Computed values

Compound	Symmetry	Case	Method	Result
NbMnP(210) surface	Pnma, no. 62	terminated by P over Nb	DFT (r2SCAN)	local magnetic moment of the topmost Mn atoms 3.13 Bohr magnetons
EuAl2Ge(100) surface	Pnma, no. 62	terminated by Ge over EuAl	DFT (r2SCAN)	local magnetic moment of the topmost Eu atoms 6.89 Bohr magnetons
Mg3MnO2(BO3)2(100) surface	C2/m, no. 12	terminated by O over Mg, O and B	r²SCAN+U	local magnetic moment of the topmost Mn atoms 2.79 Bohr magnetons
Fe3Co4Ge2	P-3m1	(10-10) surface, ending in FeCoGe over FeCo2	DFT (r2SCAN)	local magnetic moment of the topmost Fe atoms 3.06 Bohr magnetons; local magnetic moment of the topmost Co atoms 1.76 Bohr magnetons